DFT results

PBE+U run on tetragonal Ca3Fe2O6 (space group No. 139) finished: cell volume V (22 atoms) = 282.3 Å³
r2SCAN run on Ta2Pt3 (space group Cmcm) finished: cell volume V = 325.4 Å³, number of atoms in the cell = 20
r2SCAN run on triclinic AlSi7O5N7 (space group No. 1) finished: cell volume V = 240.2 Å³, number of atoms in the cell = 20, volume per atom = 12.01 Å³
PBE run on CaSiP (space group P-6m2) finished: cell volume V (3 atoms) = 61.80 Å³, volume per atom = 20.60 Å³
r2SCAN run on UHfC2 (space group P4/mmm) finished: cell volume V (4 atoms) = 56.04 Å³, volume per atom = 14.01 Å³
PBEsol run on monoclinic AgGaSe2 (silver selenogallate) (space group No. 12) finished: cell volume V (8 atoms) = 156.9 Å³, volume per atom = 19.61 Å³
optB88-vdW run on A15 Mo3Al (space group Pm-3n) finished: cell volume V (Z = 2) = 122.6 Å³, volume per atom = 15.32 Å³
SevenNet-l3i5 (machine-learned potential) run on orthorhombic Cr3Rh13 (space group No. 38) finished: cell volume V (32 atoms) = 442.7 Å³
r2SCAN run on RbYbZrF7 (space group Cmcm) finished: cell volume V = 666.8 Å³, number of formula units Z = 4
r2SCAN run on trigonal ZnRu2O6 (space group No. 150) finished: cell volume V = 275.4 Å³, number of atoms in the cell = 27
r2SCAN run on hexagonal FeV3N4 (space group No. 194) finished: cell volume V (Z = 2) = 135.8 Å³
r2SCAN run on La3MgIr8 (space group R3m) finished: cell volume V (hexagonal axes) = 665.3 Å³, number of formula units Z = 3, volume per atom = 18.48 Å³